Simulation summary

Task: estimate the GGA-PBEsol result for the orthorhombic CuAg<sub>4</sub>(110) surface in Pmmm (thickness t = 4.5 Å) (remark: doubtful).
Answer: density of states within about 0.2 eV of the Fermi energy 0.364 states/eV per atom

Task: estimate the r²SCAN and r²SCAN+rVV10 result for monoclinic AlBa<sub>2</sub>GeP in P2<sub>1</sub>/m.
Answer: ω<sub>LO</sub>,max 463 cm-1

Q: What does r²SCAN give for tetragonal AuTcPu<sub>2</sub> in P4/mmm?
A: The imaginary part of the dielectric constant due to interband transitions at 3 eV is 17 and the imaginary part of the dielectric constant due to interband transitions at 5 eV is 8.3.

Task: estimate the r²SCAN result for cubic Be<sub>4</sub>Ba<sub>4</sub>Si<sub>19</sub> in P-43n.
Answer: total magnetic moment per atom 0.0 μB/atom

Task: estimate the HSE result for tetragonal AcPSe in I4mm.
Answer: theoretical electronic band gap 0.6 eV

Task: estimate the r²SCAN+SOC result for trigonal Al<sub>4</sub>PAsSb<sub>2</sub> in P3m1.
Answer: CBM effective mass 0.23 m_e

Task: estimate the r²SCAN+rVV10 result for VTc(110) on disilicon dinitride oxide (110).
Answer: shortest nearest-neighbor distance across the interface 1.87 angstrom and potential step due to the interface dipole -0.181 eV

Task: estimate the r²SCAN+rVV10 result for triclinic C<sub>13</sub>H<sub>14</sub>ClN<sub>3</sub>O<sub>3</sub> in P-1.
Answer: mean C Bader volume 9.7 Å3, mean H Bader volume 4.4 Å3, mean O Bader volume 18.2 Å3, mean N Bader volume 13.2 Å3 and mean Cl Bader volume 28.1 Å3

Q: What does r²SCAN with spin–orbit coupling give for monoclinic RuPS in P2<sub>1</sub>/c (remark: The undoped crystal's own electrons and holes change the coefficient by 10 μV/K or more up to 10¹⁸ per cm³ at 600 K and up to 10¹⁹ at 900 K, and the second set's often at heavier doping and lower temperature too. Those values hang on the gap, and on giving electrons and holes the same relaxation time. r2SCAN usually makes a gap too narrow. HSE06 gives these bands a gap of 1.23 eV)?
A: The 600 K conductivity-to-relaxation-time ratio (undoped) is 0.012 ×10¹⁸ per Ω m s and the 900 K conductivity-to-relaxation-time ratio (undoped) is 0.21 ×10¹⁸ per Ω m s.

Q: What does r²SCAN+U give for monoclinic Fe<sub>7</sub>Ba<sub>7</sub>F<sub>34</sub> in C2/m?
A: The K<sub>0</sub> is 57 GPa.

Task: estimate the r²SCAN with spin–orbit coupling result for n-type carriers in A-type Pr<sub>2</sub>O<sub>3</sub> in P-3m1.
Answer: thermoelectric power at 300 K and a carrier density of 1e+18 cm⁻³ -523 μV K⁻¹, thermoelectric power at 300 K and a carrier density of 1e+19 cm⁻³ -327 μV K⁻¹, thermoelectric power at 300 K and a carrier density of 1e+20 cm⁻³ -147 μV K⁻¹ and thermoelectric power at 300 K and a carrier density of 1e+21 cm⁻³ -47 μV K⁻¹

Q: What does TM give for the (010) surface of PtPd5 in C2/m (16.5 Å film) (remark: doubtful: it includes the strain energy of another functional's geometry)?
A: The E<sub>surf</sub> is 2.2 J m-2.

Task: estimate the r²SCAN result for Li3BiBr6 in C2.
Answer: rigidity modulus 10 GPa and Young's modulus E 24 GPa

Q: What does HSE give for La2SiO4Te in Pbcm?
A: The theoretical direct band gap is 3.13 eV and the theoretical E<sub>g</sub>^SOC is 3.05 eV.

Task: estimate the DFT-LDA result for cubic GaZnCoIr in F-43m.
Answer: volume per atom 12 Å3/atom

Q: What does HSE give for the monoclinic UO<sub>5</sub>Se(001) surface in P2<sub>1</sub>/m (Se-terminated, with 2 O beneath, from the bulk band edges)?
A: The surface ionisation energy is 8.0 eV.

Task: estimate the GGA-PBEsol result for triclinic TeSe<sub>3</sub>O in P1 (at a pressure of 4 GPa).
Answer: unit-cell edge length a 3.959 angstrom, lattice parameter b 5.984 angstrom, lattice parameter c 9.202 angstrom, density ρ 6.035 g/cc, nearest-neighbor distance averaged over all atoms 2.267 angstrom and minimum first-shell coordination distance d<sub>min</sub> of O 2.010 angstrom

Q: What does r²SCAN give for FeCo8 in I4/mmm?
A: The volume per atom is 11 Å3/atom.

Task: estimate the r²SCAN+U result for CaMnP₂O₇ in P1̄ (300 K).
Answer: lattice thermal conductivity along the a axis 2.4 W/(m K), lattice thermal conductivity κ<sub>l</sub> in the b direction 1.9 W/(m K) and lattice thermal conductivity along [001] 2.6 W/(m K)

Task: estimate the vdW-DF2 result for tetragonal Au<sub>2</sub>Pd<sub>10</sub>SeS in I4/mmm (uniaxial [001] strain of -1%).
Answer: density of states within about 0.4 eV of the Fermi energy 0.640 states/eV per atom

Task: estimate the HSE result for diffusion of the In<sub>Al</sub>-V<sub>Al</sub> complex in wurtzite AlN (3- charge state) (remark: this method missed its lab check).
Answer: migration barrier in the (0 0 1) plane 2.42 eV

Q: What does r²SCAN+rVV10 give for trigonal HgGeS in P3m1?
A: The average on-site force constant of Hg is 9 N/m, the average on-site force constant of Ge is 118 N/m and the average on-site force constant of S is 127 N/m.

Q: What does r²SCAN+U give for triclinic SrFe<sub>2</sub>P<sub>4</sub>O<sub>14</sub> in P-1?
A: The closest P–O contact distance is 1.50 angstrom, the closest Fe–O contact distance is 1.95 angstrom and the closest Sr–O contact distance is 2.49 angstrom.

Q: What does r²SCAN with HSE06 band edges give for Mg on Sc's site in AgScSe2 in P-3m1 (in the growth that favours it most)?
A: The defect formation enthalpy with the Fermi energy at midgap is -0.02 eV.

Q: What does r²SCAN give for monoclinic Pd<sub>3</sub>NiTi<sub>2</sub>ZrAs<sub>4</sub> in Pm?
A: The Ni quadrupolar coupling magnitude is 2.67 MHz and the frequency of the uppermost Ni NQR line is 1.43 MHz.

Q: What does r²SCAN give for V5Ru6Zn in Cmmm?
A: The Curie temperature is 144 K, the magnetic ordering temperature in the mean-field approximation is 205 K and the asymptotic Curie temperature is 195 K.

Task: estimate the r²SCAN with HSE06 band edges result for a substitutional P impurity at the N site in tetragonal ZnCN<sub>2</sub> in I-42d (remark: further charges may be stable).
Answer: zero-phonon transition energy for electron capture by the q = +1 defect 3.88 eV, reorganization energy for electron capture by the q = +1 defect 0.71 eV, mean phonon energy ħω for electron capture at q = +1 86 meV, classical energy barrier to non-radiative electron capture by the defect in charge state +1 3.55 eV, emission peak energy for radiative electron capture in charge state +1 3.17 eV and emission FWHM at 300 K for electron capture in charge state +1 0.60 eV

Q: What does r²SCAN give for YRh2IrC in P4/mmm?
A: The second-order elastic constant C<sub>11</sub> is 301 GPa, the second-order elastic constant C<sub>12</sub> is 176 GPa, the second-order elastic constant C<sub>13</sub> is 164 GPa, the second-order elastic constant C<sub>33</sub> is 416 GPa, the second-order elastic constant C<sub>44</sub> is 86.1 GPa and the second-order elastic constant C<sub>66</sub> is 71.1 GPa.

Q: What does r²SCAN give for tetragonal PdTa<sub>2</sub> in P4/nmm?
A: The theoretical electronic band gap is 0.0 eV.

Task: estimate the DFT-LDA result for a substitutional Pt impurity at the Ni site in cubic Ga<sub>7</sub>Ni<sub>3</sub> in Im-3m (1/12 substitution) (remark: doubtful: it includes the strain energy of another functional's geometry).
Answer: energy of substitution -0.4 eV

Q: What does r²SCAN give for CdHg2Zn2S5 in R3m?
A: The formation energy per atom is -0.6 eV atom⁻¹.

Q: What does HSE give for tetragonal CoBa<sub>2</sub>F<sub>6</sub> in I4/mmm?
A: The maximum absolute local magnetic moment on Co (atomic-sphere integration) is 2.60 μ_B.